With r2SCAN+U+rVV10, we obtain for CoNiTlCl₆ in P312 a m_h* (ab plane) of 1.5 m0 and a hole effective mass along the c axis of 0.81 m0. With r²SCAN, we obtain for LuBaSi₄N₇ in P6₃mc a m_h* (ab plane) of 7.4 m0 and a hole effective mass along the c axis of 0.81 m0.